Simulation summary

formula & symmetry & functional & result \\
\hline
BiSc(PO$_4$)$_2$ & No. 164 & DFT-r2SCAN & quadrupole coupling size (Sc) 15.9 MHz; highest NQR line (Sc) 3.40 MHz; field gradient Vzz (P) -2.61 ×10²¹ V/m²; field gradient's asymmetry (P) 0.00 \\
PbPaWO$_6$ & No. 163 & DFT-r2SCAN & quadrupole coupling size (O) 1.64 MHz; highest NQR line (O) 0.475 MHz \\
Sc5GeSb2 & Pnma & DFT-r2SCAN & quadrupole coupling size (Sb) 58.9 MHz; highest NQR line (Sb) 15.8 MHz \\
UNi$_4$In & No. 216 & DFT-r2SCAN & quadrupole coupling size (In) 4.38 MHz; highest NQR line (In) 0.730 MHz \\
La$_2$Rh$_4$ZnGe$_3$ & No. 115 & DFT-r2SCAN & quadrupole coupling size (Zn) 5.04 MHz; highest NQR line (Zn) 1.51 MHz \\
C$_{14}$H$_{12}$MnNO$_3$ & No. 2 & r²SCAN+rVV10 & quadrupole coupling size (Mn) 56.6 MHz; highest NQR line (Mn) 16.5 MHz \\
MnH2C6O4S & C2/c & r²SCAN+rVV10 & quadrupole coupling size (H) 0.205 MHz; highest NQR line (H) 0.157 MHz; field gradient Vzz (S) 15.4 ×10²¹ V/m²; field gradient's asymmetry (S) 0.39; quadrupole coupling size (S) 25.8 MHz; highest NQR line (S) 13.2 MHz \\
Ba2CuTaS6 & P-3m1 & DFT-r2SCAN & quadrupole coupling size (Cu) 2.86 MHz; highest NQR line (Cu) 1.43 MHz; field gradient Vzz (Ta) -7.53 ×10²¹ V/m²; field gradient's asymmetry (Ta) 0.04; quadrupole coupling size (Ta) 577 MHz; highest NQR line (Ta) 124 MHz \\
Hg2Ni2OF6 & Fd-3m & r²SCAN+U & quadrupole coupling size (O) 0.0037 MHz; highest NQR line (O) 0.0011 MHz; field gradient Vzz (F) 5.37 ×10²¹ V/m²; field gradient's asymmetry (F) 0.67 \\
(NH$_4$)$_3$Zr$_2$(SO$_4$)F$_9$·2H$_2$O & No. 12 & r²SCAN+rVV10 & quadrupole coupling size (S) 1.07 MHz; highest NQR line (S) 0.572 MHz \\
HfNiIr & No. 194 & DFT-r2SCAN & quadrupole coupling size (Ni) 15.2 MHz; highest NQR line (Ni) 7.60 MHz \\
FeSn(BO$_3$)$_2$ & No. 2 & r²SCAN+U & quadrupole coupling size (B) 2.73 MHz; highest NQR line (B) 1.36 MHz \\
SrPdAlSi$_2$ & No. 119 & DFT-r2SCAN & quadrupole coupling size (Pd) 56.4 MHz; highest NQR line (Pd) 16.9 MHz; field gradient Vzz (Al) -1.36 ×10²¹ V/m²; field gradient's asymmetry (Al) 0.00; quadrupole coupling size (Al) 4.81 MHz; highest NQR line (Al) 1.44 MHz \\
SrScPt & P4/nmm & DFT-r2SCAN & quadrupole coupling size (Sc) 11.1 MHz; highest NQR line (Sc) 2.39 MHz \\
anti-CdI2-type Ti$_2$O & - & DFT-r2SCAN & quadrupole coupling size (O) 0.581 MHz; highest NQR line (O) 0.174 MHz \\
Cs$_2$TiTa$_6$O$_{18}$ & No. 164 & DFT-r2SCAN & quadrupole coupling size (Ti) 0.223 MHz; highest NQR line (Ti) 0.048 MHz; field gradient Vzz (Ta) 4.56 ×10²¹ V/m²; field gradient's asymmetry (Ta) 0.44; quadrupole coupling size (Ta) 350 MHz; highest NQR line (Ta) 73.5 MHz \\
Nb4MnSi3 & I4/mcm & DFT-r2SCAN & quadrupole coupling size (Mn) 37.8 MHz; highest NQR line (Mn) 11.2 MHz \\
BaMgAg2 & Pmmn & DFT-r2SCAN & quadrupole coupling size (Mg) 8.47 MHz; highest NQR line (Mg) 2.48 MHz; field gradient Vzz (Ag) 9.25 ×10²¹ V/m²; field gradient's asymmetry (Ag) 0.16 \\
Fe5CoGa2 & Pbam & DFT-r2SCAN & quadrupole coupling size (Ga) 2.16 MHz; highest NQR line (Ga) 1.08 MHz \\
HgV$_2$O$_2$F$_8$ & No. 2 & r²SCAN+rVV10 & quadrupole coupling size (O) 1.12 MHz; highest NQR line (O) 0.334 MHz \\
CuSc$_2$(P$_2$O$_7$)$_2$ & No. 14 & r²SCAN+U & quadrupole coupling size (Sc) 11.3 MHz; highest NQR line (Sc) 2.36 MHz \\
Sr$_2$Mn$_2$P$_2$N & No. 12 & DFT-r2SCAN & quadrupole coupling size (N) 0.525 MHz; highest NQR line (N) 0.446 MHz \\
CsNaCoI$_4$ & No. 11 & r²SCAN+U+rVV10 & quadrupole coupling size (Na) 1.55 MHz; highest NQR line (Na) 0.780 MHz; field gradient Vzz (Co) 0.64 ×10²¹ V/m²; field gradient's asymmetry (Co) 0.18; quadrupole coupling size (Co) 6.55 MHz; highest NQR line (Co) 1.40 MHz \\
CsLiY$_2$S$_4$ & No. 63 & r²SCAN+rVV10 & quadrupole coupling size (Li) 0.083 MHz; highest NQR line (Li) 0.042 MHz; field gradient Vzz (Y) 1.97 ×10²¹ V/m²; field gradient's asymmetry (Y) 0.75 \\